Calculated properties

At the r²SCAN level, CuZnRhO4 [Imma] shows a u_rms(Cu) along a at 298 K of 0.062 Å, a r.m.s. amplitude of vibration of copper parallel to the b axis at 298 K of 0.066 Å, a u_rms,∥c(Cu, 298 K) of 0.065 Å, a u_rms(Zn) along a at 298 K of 0.075 Å, a r.m.s. amplitude of vibration of zinc parallel to the b axis at 298 K of 0.075 Å and a u_rms,∥c(Zn, 298 K) of 0.076 Å.
According to r²SCAN+rVV10, GaAlTe2 [P-6m2] has a u_rms,∥c(Ga, 298 K) of 0.132 Å, an rms displacement of Ga perpendicular to c at 298 K of 0.125 Å, a u_rms,∥c(Al, 298 K) of 0.131 Å, an rms displacement of Al perpendicular to c at 298 K of 0.129 Å, a u_rms,∥c(Te, 298 K) of 0.142 Å and an rms displacement of Te perpendicular to c at 298 K of 0.115 Å.
According to r²SCAN, Ba4Ir3O10 [Cmce] has a u_rms(Ba) along a at 298 K of 0.086 Å, a r.m.s. amplitude of vibration of barium parallel to the b axis at 298 K of 0.078 Å, a u_rms,∥c(Ba, 298 K) of 0.097 Å, a u_rms(Ir) along a at 298 K of 0.062 Å, a r.m.s. amplitude of vibration of iridium parallel to the b axis at 298 K of 0.061 Å and a u_rms,∥c(Ir, 298 K) of 0.059 Å.
According to r²SCAN, Hf2CN [R-3m] has a u_rms,∥c(Hf, 298 K) of 0.049 Å, an rms displacement of Hf perpendicular to c at 298 K of 0.050 Å, a u_rms,∥c(C, 298 K) of 0.058 Å, an rms displacement of C perpendicular to c at 298 K of 0.057 Å, a u_rms,∥c(N, 298 K) of 0.059 Å and an rms displacement of N perpendicular to c at 298 K of 0.061 Å.
At the r²SCAN level, NaNd2RuO6 [P21/c] shows a u_rms(Na) along a at 298 K of 0.087 Å, a r.m.s. amplitude of vibration of sodium parallel to the b axis at 298 K of 0.085 Å, a u_rms,∥c(Na, 298 K) of 0.081 Å, a u_rms(Nd) along a at 298 K of 0.079 Å, a r.m.s. amplitude of vibration of neodymium parallel to the b axis at 298 K of 0.069 Å and a u_rms,∥c(Nd, 298 K) of 0.077 Å.
At the r²SCAN level, Sr2InNbO6 [P21/c] shows a u_rms(Sr) along a at 298 K of 0.085 Å, a r.m.s. amplitude of vibration of strontium parallel to the b axis at 298 K of 0.089 Å, a u_rms,∥c(Sr, 298 K) of 0.085 Å, a u_rms(In) along a at 298 K of 0.060 Å, a r.m.s. amplitude of vibration of indium parallel to the b axis at 298 K of 0.059 Å and a u_rms,∥c(In, 298 K) of 0.059 Å.
According to r²SCAN+rVV10, C2H6MgO6 [P2_1/c] has a u_rms(C) along a at 298 K of 0.129 Å, a r.m.s. amplitude of vibration of carbon parallel to the b axis at 298 K of 0.134 Å, a u_rms,∥c(C, 298 K) of 0.140 Å, a u_rms(O) along a at 298 K of 0.129 Å, a r.m.s. amplitude of vibration of oxygen parallel to the b axis at 298 K of 0.156 Å and a u_rms,∥c(O, 298 K) of 0.141 Å.
At the r²SCAN level, Li8Bi2PdO10 [C2/m] shows a u_rms(Li) along a at 298 K of 0.129 Å, a r.m.s. amplitude of vibration of lithium parallel to the b axis at 298 K of 0.118 Å, a u_rms,∥c(Li, 298 K) of 0.122 Å, a u_rms(Bi) along a at 298 K of 0.064 Å, a r.m.s. amplitude of vibration of bismuth parallel to the b axis at 298 K of 0.058 Å and a u_rms,∥c(Bi, 298 K) of 0.063 Å.
At the r²SCAN level, K2Cu3P4O12F4 [P21/c] shows a u_rms(K) along a at 298 K of 0.124 Å, a r.m.s. amplitude of vibration of potassium parallel to the b axis at 298 K of 0.141 Å, a u_rms,∥c(K, 298 K) of 0.148 Å, a u_rms(Cu) along a at 298 K of 0.108 Å, a r.m.s. amplitude of vibration of copper parallel to the b axis at 298 K of 0.106 Å and a u_rms,∥c(Cu, 298 K) of 0.123 Å.
According to r²SCAN, LaCrAsO [P4/nmm] has a u_rms,∥c(O, 298 K) of 0.097 Å and an rms displacement of O perpendicular to c at 298 K of 0.077 Å.
According to r²SCAN, BaLaGa3O7 [Cmm2] has a u_rms(Ba) along a at 298 K of 0.096 Å, a r.m.s. amplitude of vibration of barium parallel to the b axis at 298 K of 0.078 Å, a u_rms,∥c(Ba, 298 K) of 0.088 Å, a u_rms(La) along a at 298 K of 0.067 Å, a r.m.s. amplitude of vibration of lanthanum parallel to the b axis at 298 K of 0.100 Å and a u_rms,∥c(La, 298 K) of 0.086 Å.
At the r²SCAN level, KNaS2O7 [P-1] shows a u_rms(S) along a at 298 K of 0.121 Å, a r.m.s. amplitude of vibration of sulfur parallel to the b axis at 298 K of 0.126 Å, a u_rms,∥c(S, 298 K) of 0.118 Å, a u_rms(O) along a at 298 K of 0.157 Å, a r.m.s. amplitude of vibration of oxygen parallel to the b axis at 298 K of 0.158 Å and a u_rms,∥c(O, 298 K) of 0.146 Å.
At the r²SCAN level, LiPdGaF6 [P-31c] shows a u_rms,∥c(F, 298 K) of 0.108 Å and an rms displacement of F perpendicular to c at 298 K of 0.099 Å.
At the r²SCAN level, AgCd2GaS4 [Pmn2_1] shows a u_rms(Ag) along a at 298 K of 0.173 Å, a r.m.s. amplitude of vibration of silver parallel to the b axis at 298 K of 0.178 Å, a u_rms,∥c(Ag, 298 K) of 0.163 Å, a u_rms(Cd) along a at 298 K of 0.129 Å, a r.m.s. amplitude of vibration of cadmium parallel to the b axis at 298 K of 0.135 Å and a u_rms,∥c(Cd, 298 K) of 0.136 Å.
At the r²SCAN+rVV10 level, Ba2YS3 [C2/m] shows a u_rms(Ba) along a at 298 K of 0.095 Å, a r.m.s. amplitude of vibration of barium parallel to the b axis at 298 K of 0.094 Å, a u_rms,∥c(Ba, 298 K) of 0.094 Å, a u_rms(Y) along a at 298 K of 0.091 Å, a r.m.s. amplitude of vibration of yttrium parallel to the b axis at 298 K of 0.090 Å and a u_rms,∥c(Y, 298 K) of 0.089 Å.
According to r²SCAN, Nd3FeGaS7 [P6_3] has a u_rms,∥c(Nd, 298 K) of 0.099 Å, an rms displacement of Nd perpendicular to c at 298 K of 0.093 Å, a u_rms,∥c(Fe, 298 K) of 0.099 Å, an rms displacement of Fe perpendicular to c at 298 K of 0.115 Å, a u_rms,∥c(Ga, 298 K) of 0.081 Å and an rms displacement of Ga perpendicular to c at 298 K of 0.097 Å.
According to r²SCAN, ZnGeN2 [P21/c] has a u_rms(Zn) along a at 298 K of 0.075 Å, a r.m.s. amplitude of vibration of zinc parallel to the b axis at 298 K of 0.074 Å, a u_rms,∥c(Zn, 298 K) of 0.072 Å, a u_rms(Ge) along a at 298 K of 0.060 Å, a r.m.s. amplitude of vibration of germanium parallel to the b axis at 298 K of 0.058 Å and a u_rms,∥c(Ge, 298 K) of 0.055 Å.
According to r²SCAN+U, ZrTaVO6 [P42nm] has a u_rms,∥c(Zr, 298 K) of 0.060 Å, an rms displacement of Zr perpendicular to c at 298 K of 0.074 Å, a u_rms,∥c(Ta, 298 K) of 0.056 Å, an rms displacement of Ta perpendicular to c at 298 K of 0.065 Å, a u_rms,∥c(V, 298 K) of 0.055 Å and an rms displacement of V perpendicular to c at 298 K of 0.064 Å.
At the r²SCAN+rVV10 level, BaEr2Se4 [Pnma] shows a u_rms(Se) along a at 298 K of 0.093 Å, a r.m.s. amplitude of vibration of selenium parallel to the b axis at 298 K of 0.087 Å and a u_rms,∥c(Se, 298 K) of 0.094 Å.
According to r²SCAN+rVV10, Nb4SiTe4 [Pbam] has a u_rms(Te) along a at 298 K of 0.102 Å, a r.m.s. amplitude of vibration of tellurium parallel to the b axis at 298 K of 0.102 Å and a u_rms,∥c(Te, 298 K) of 0.092 Å.
At the r²SCAN+rVV10 level, C4H6CuO6 [P2_1/c] shows a u_rms(C) along a at 298 K of 0.128 Å, a r.m.s. amplitude of vibration of carbon parallel to the b axis at 298 K of 0.152 Å, a u_rms,∥c(C, 298 K) of 0.135 Å, a u_rms(O) along a at 298 K of 0.134 Å, a r.m.s. amplitude of vibration of oxygen parallel to the b axis at 298 K of 0.164 Å and a u_rms,∥c(O, 298 K) of 0.140 Å.
At the r²SCAN level, YMgCrS4 [Imma] shows a u_rms(Cr) along a at 298 K of 0.082 Å, a r.m.s. amplitude of vibration of chromium parallel to the b axis at 298 K of 0.086 Å, a u_rms,∥c(Cr, 298 K) of 0.083 Å, a u_rms(S) along a at 298 K of 0.089 Å, a r.m.s. amplitude of vibration of sulfur parallel to the b axis at 298 K of 0.097 Å and a u_rms,∥c(S, 298 K) of 0.092 Å.
According to r²SCAN, RaZnAsF [P4/nmm] has a u_rms,∥c(Ra, 298 K) of 0.101 Å, an rms displacement of Ra perpendicular to c at 298 K of 0.094 Å, a u_rms,∥c(Zn, 298 K) of 0.112 Å, an rms displacement of Zn perpendicular to c at 298 K of 0.110 Å, a u_rms,∥c(As, 298 K) of 0.096 Å and an rms displacement of As perpendicular to c at 298 K of 0.097 Å.
According to r²SCAN+rVV10, Tl2PtBr2Cl4 [I4/mmm] has a u_rms,∥c(Tl, 298 K) of 0.213 Å, an rms displacement of Tl perpendicular to c at 298 K of 0.183 Å, a u_rms,∥c(Pt, 298 K) of 0.110 Å, an rms displacement of Pt perpendicular to c at 298 K of 0.109 Å, a u_rms,∥c(Br, 298 K) of 0.116 Å and an rms displacement of Br perpendicular to c at 298 K of 0.170 Å.